{"compound": "CoK₃Cl₅", "space_group": "I4/mcm, no. 140", "method": "r²SCAN+U+rVV10", "separation of the two highest valence bands in the VBM spin channel [eV]": 0.05}
{"compound": "NbSc₅C₄", "space_group": "C2/m, no. 12", "method": "r²SCAN", "electric field gradient Vzz at Nb [×10²¹ V/m²]": -3.13, "asymmetry parameter η of the Nb EFG tensor": 0.85, "magnitude of CQ(Nb) [MHz]": 24.2, "highest ν_NQR(Nb) [MHz]": 3.78}
{"compound": "BaYF5", "space_group": "C2/c", "method": "r²SCAN", "energy above the ground-state hull [meV/atom]": 8, "atomisation energy per atom [eV/atom]": 5.89, "density [g/cm^3]": 5.09}
{"compound": "Sn₄Cu₃MgCa₂", "space_group": "P-4m2, no. 115", "method": "r²SCAN", "L* value": 74, "CIE a*": 2, "colour coordinate b*": -1, "C*ab": 2}
{"compound": "AuMg₄Sr(101) surface", "space_group": "Pmma, no. 51", "system": "Sr-terminated, with Mg beneath", "method": "r²SCAN", "work function [eV]": 2.90}
{"compound": "TaNiP", "space_group": "Pnma", "method": "r²SCAN", "electric field gradient Vzz at Ta [×10²¹ V/m²]": 6.83, "asymmetry parameter η of the Ta EFG tensor": 0.42, "magnitude of CQ(Ta) [MHz]": 524, "highest ν_NQR(Ta) [MHz]": 110, "electric field gradient Vzz at Ni [×10²¹ V/m²]": 1.66, "asymmetry parameter η of the Ni EFG tensor": 0.45}
{"compound": "SnHgK₂SSe₃", "space_group": "Cm, no. 8", "method": "r²SCAN", "calculated Eg [eV]": 0.87}
{"compound": "SnRu₂Mg₂", "system": "thin (100)-oriented layer, about 10 Å thick (on the ordered crystal's own axes), with Ag for the outermost Mg", "method": "r²SCAN", "remark": "doubtful: the cells may be in different spin or electronic states, so their differences needn't come from the stated change", "net spin moment [Bohr magnetons per atom]": 0.26}
{"compound": "Nb₃Bi₅O₁₅", "space_group": "Pnc2, no. 30", "method": "r²SCAN+rVV10", "formation energy per atom [eV/atom]": -2.13}
{"compound": "Y₃Si₅", "space_group": "Fdd2, no. 43", "method": "r²SCAN", "intraband plasma frequency Ωp [eV]": 2.6, "RMS Fermi speed [×10⁶ m/s]": 0.35, "ħω_ln [meV]": 22, "root-mean-square phonon energy ħω_2 weighted by electron–phonon coupling [meV]": 27, "Eliashberg function moment 2∫ω α²F(ω) dω [meV²]": 340, "phonon energy at which the cumulative electron-phonon coupling λ(ω) reaches half its total [meV]": 22}
{"compound": "AlPS₄ (aluminum thiophosphate)", "space_group": "P-42c, no. 112", "system": "CB electrons", "method": "r²SCAN+SOC", "peak τ-scaled power factor σS²/τ at 300 K [×10¹⁰ W/(m K² s)]": 4.7, "peak τ-scaled power factor σS²/τ at 600 K [×10¹⁰ W/(m K² s)]": 11, "peak τ-scaled power factor σS²/τ at 900 K [×10¹⁰ W/(m K² s)]": 15}
{"compound": "IrSc₂Si", "space_group": "P2₁/m, no. 11", "method": "r²SCAN", "electric field gradient Vzz at Si [×10²¹ V/m²]": 3.14, "asymmetry parameter η of the Si EFG tensor": 0.13}
{"compound": "Cd₂P₂O₇ (cadmium pyrophosphate)", "space_group": "P-1, no. 2", "method": "r²SCAN", "dimensionless Fröhlich coupling strength for electrons": 2.50, "Eb (electron polaron) [meV]": 129, "polaron mass for electrons [m₀]": 0.72, "Fröhlich α (holes)": 7.03, "⟨ħω_LO⟩ [meV]": 50}
{"compound": "MnPdF4", "space_group": "R-3", "method": "r²SCAN+U", "volume per atom [Å3/atom]": 12.3}
{"compound": "cubic perovskite rubidium lead trichloride", "space_group": "Pm-3m, no. 221", "method": "r²SCAN shifted to the HSE06 gap+SOC", "direct contribution to the absorption coefficient at 589 nm [per μm]": 2.7, "ideal solar conversion efficiency of a 0.5 micron thick PV cell without phonon-assisted absorption [%]": 28.1}
{"compound": "GaCo₃", "space_group": "Immm, no. 71", "method": "r²SCAN", "spectral reflectance R(λ) at 450 nm [%]": 47, "spectral reflectance R(λ) at 550 nm [%]": 53, "spectral reflectance R(λ) at 633 nm [%]": 59, "spectral reflectance R(λ) at 650 nm [%]": 60}
{"compound": "SrPtZn", "space_group": "P4/nmm", "method": "r²SCAN", "ε″ (interband, 0.5 eV)": 47, "ε″ (interband, 0.75 eV)": 35, "ε″ (interband, 1 eV)": 23, "ε″ (interband, 1.25 eV)": 19, "ε″ (interband, 1.5 eV)": 22, "ε″ (interband, 2 eV)": 22}
{"compound": "TaTi₅(10-10) surface", "space_group": "P-62m, no. 189", "system": "8.7 Å film", "method": "GGA-PBEsol", "remark": "doubtful: the cells may differ in a second way, such as a distortion that only some of them made, so their differences needn't come from the stated change", "specific surface energy [J m⁻²]": 2.00}
{"compound": "B₄As₃P", "space_group": "P-43m, no. 215", "method": "AM05", "volume per atom [Å3/atom]": 13.1}
{"compound": "CuSrBaGeSi₂", "space_group": "Fmmm, no. 69", "method": "r²SCAN", "spectral reflectance R(λ) at 450 nm [%]": 41, "spectral reflectance R(λ) at 550 nm [%]": 42, "spectral reflectance R(λ) at 633 nm [%]": 39, "spectral reflectance R(λ) at 650 nm [%]": 39}
{"compound": "Sn₂Ba", "space_group": "P6₃/mmc, no. 194", "method": "r²SCAN", "Drude plasma energy ħΩ_p [eV]": 1.02, "root-mean-square Fermi velocity [×10⁵ m/s]": 3.83, "resistivity–mean free path product (ρλ) [×10⁻¹⁶ Ω m²]": 195, "smallest intraband plasma frequency [eV]": 0.83, "Drude plasma energy (maximum over directions) [eV]": 1.10, "ρ0λ along the best axis [×10⁻¹⁶ Ω m²]": 170}
{"compound": "beta-YAl3", "space_group": "R-3m", "method": "r²SCAN", "root-mean-square displacement of Y along one axis at 0 K [Å]": 0.037, "root-mean-square displacement of Al along one axis at 0 K [Å]": 0.054}
{"compound": "scheelite-type potassium perrhenate", "method": "r²SCAN", "bulk elastic modulus [GPa]": 25, "measured": "bulk modulus = 18 GPa"}
{"compound": "Ru₃Nb", "space_group": "P6₃/mmc, no. 194", "method": "r²SCAN", "minimum Ru–Ru interatomic distance [Å]": 2.70, "distance between the nearest niobium and ruthenium atoms [Å]": 2.71}
{"compound": "Sr₃GeO", "space_group": "Imma, no. 74", "method": "r²SCAN+SOC", "remark": "The undoped crystal's own electrons and holes change the coefficient by 10 μV/K or more up to 10¹⁸ per cm³ at 600 K and up to 10¹⁹ at 900 K, and the second set's often at heavier doping and lower temperature too. Those values hang on the gap, and on giving electrons and holes the same relaxation time. r2SCAN usually makes a gap too narrow. HSE06 gives these bands a gap of 0.56 eV", "intrinsic a-axis conductivity per unit relaxation time (σa/τ) at T = 300 K [×10¹⁸ per Ω m s]": 0.00043, "intrinsic a-axis conductivity per unit relaxation time (σa/τ) at T = 600 K [×10¹⁸ per Ω m s]": 0.066, "intrinsic a-axis conductivity per unit relaxation time (σa/τ) at T = 900 K [×10¹⁸ per Ω m s]": 0.47, "σb/τ (undoped, 300 K) [×10¹⁸ per Ω m s]": 0.00035, "σb/τ (undoped, 600 K) [×10¹⁸ per Ω m s]": 0.058, "σb/τ (undoped, 900 K) [×10¹⁸ per Ω m s]": 0.44}
{"compound": "PbNiY", "space_group": "Pnma, no. 62", "method": "r²SCAN", "square root of the a-axis mean-square displacement of Pb at 298 K [Å]": 0.095, "rms displacement of Pb along the b axis at 298 K [Å]": 0.081, "root mean square atomic displacement (Pb, ∥ c, 298 K) [Å]": 0.086}
{"compound": "BaSb₂S₄", "space_group": "P2₁/c, no. 14", "method": "r²SCAN+rVV10", "centre of gravity of the occupied S 3p states with respect to the top of the valence band [eV]": -2.38}
{"compound": "Mg4Ni3Pd", "space_group": "R-3m", "method": "r²SCAN", "net spin moment [Bohr magnetons per atom]": 0.09}
{"compound": "GaPtPd₂", "space_group": "P4/mbm, no. 127", "method": "r²SCAN", "Pd 4d partial density of states at the Fermi level per eV per Pd atom": 0.61, "Pt 5d partial density of states at the Fermi level per eV per Pt atom": 0.73, "Ga 4s partial density of states at the Fermi level per eV per Ga atom": 0.15, "Ga 4p partial density of states at the Fermi level per eV per Ga atom": 0.13}
{"compound": "TaMoN", "space_group": "P4/nmm", "method": "r²SCAN", "remark": "Its bands change steeply within kT of the Fermi level, as in a semimetal, so the values depend strongly on where the functional puts the bands' edges", "phonon energy ħω below which 50% of the resistivity ρ(77 K) arises [meV]": 15}
{"compound": "MgSiPAs", "space_group": "Cc, no. 9", "method": "r²SCAN", "ε∞ (isotropic average)": 8.220, "isotropically averaged refractive index n(λ → ∞)": 2.867}
{"compound": "IrZnCuO₄", "space_group": "Imma, no. 74", "method": "r²SCAN", "cohesive energy per atom with spin-orbit coupling (SOC) [eV/atom]": 4.33}